Calculated properties

formula & space group & case & method & result & expt. \\
\hline
Fe2TiSi & I4/mmm, #139 & - & r²SCAN & net spin moment 0.00 μ_B/atom & - \\
Pd4HgIn3 & Im-3m, #229 & - & r²SCAN & formation energy from the elements -0.48 eV per atom & - \\
KMo2OF5 & I222, #23 & - & r²SCAN & density 4.07 g/cm3; E_hull (compound itself excluded from the hull) 141 meV atom⁻¹; E_coh per atom 4.62 eV per atom & - \\
CaZn2P2 & P-3m1, #164 & uniaxial [0001] strain of -1% & BLYP & average electron effective mass 0.21 m_0 & - \\
Mn2Se3 & P-6m2 & - & r²SCAN & net magnetization 0.82 T; magnitude of the spin polarization at the Fermi level 100 %; FM stabilisation energy against the most favourable competing order 8 meV per magnetic atom & - \\
PtCuAl3 & P3m1, #156 & - & PET-OMat-S (machine-learned potential) & softest optical mode frequency at q = 0 (negative if unstable) 109.1 cm^-1 & - \\
K2NaLi2Bi4 & I4/mmm, #139 & - & r2SCAN+rVV10 & formation energy from the elements -0.46 eV per atom & - \\
L10 PtHg & - & - & isotropic Eliashberg theory in PBEsol & superconducting Tc within the isotropic approximation to Eliashberg theory 0.0 K & - \\
NaLiGeO3 & C2, #5 & - & HSE & computed smallest direct band-gap energy Eg,dir 5.22 eV & - \\
KTaO3 & Pm-3m & -2.4% biaxial strain in the (001) plane & GGA-PBEsol & softest optical mode frequency at q = 0 (negative if unstable) -148.5 cm^-1 & - \\
CuSe2Cl & I212121, #24 & - & r2SCAN+rVV10 & formation energy from the elements -0.36 eV per atom & - \\
beta-zirconium nitride chloride & - & -3% equibiaxial strain in (0001) & r²SCAN & hole effective mass (harmonic mean over directions) 0.815 m_0 & - \\
Na4Tl15Te20 & I4, #79 & - & r2SCAN+rVV10 & formation energy from the elements -0.33 eV per atom & - \\
Rb2FeO3 & Cmcm, #63 & double counting: following, kelvin: 600 & PBEsol+DMFT at 600 K, paramagnetic & Eg (DMFT, paramagnetic) 0.4 eV; largest persistent on-site moment along one axis in the paramagnetic DMFT solution 3.7 μB; largest instantaneous local magnetic moment along one axis from DMFT 3.87 μB & - \\
V2WCN2 & P3m1 & - & PW91 & density of states N(E) averaged over approximately EF ± 0.2 eV 0.248 states/eV per atom & - \\
SrHgO2 & R-3m & - & r2SCAN+rVV10 & average electron effective mass 0.61 m_0 & - \\
Cs3Lu2Cl9 & P-3m1, #164 & - & HSE & computed smallest direct band-gap energy Eg,dir 6.26 eV & - \\
Mn2PtAl & I4/mmm, #139 & - & r²SCAN & density 9.36 g/cm3; E_hull (compound itself excluded from the hull) 107 meV atom⁻¹; E_coh per atom 4.45 eV per atom; N(EF) 0.39 per eV per atom & - \\
Rb2BaOsO6 & Fm-3m, #225 & - & r²SCAN & density 5.59 g/cm3; E_coh per atom 4.66 eV per atom & - \\
moissanite-6H (silicon carbide) & - & uniaxial [0001] strain of +3% & GFN1-xTB (tight binding) & computed lowest direct bandgap 2.916 eV & unstrained SiC (cubic, F-43m): smallest direct gap = 6.0 eV (300 K) \\
YRhH4 & Cmcm, #63 & - & r²SCAN & density 5.96 g/cm3; E_hull (compound itself excluded from the hull) 5 meV atom⁻¹; E_coh per atom 3.74 eV per atom; N(EF) 0.22 per eV per atom & - \\
BiSiF6 & R32 & - & r2SCAN+rVV10 & net spin moment 0.00 μ_B/atom & - \\
Ca4Mn2RuO9 & R3, #146 & - & r2SCAN+U & density 4.30 g/cm3 & - \\
NaMgF3 & Pnma & - & r2SCAN+rVV10 & density 3.18 g/cm3; E_hull (compound itself excluded from the hull) -26 meV atom⁻¹; E_coh per atom 4.67 eV per atom & density = 3.058 g/cm³ (orthorhombic perovskite, 298 K) \\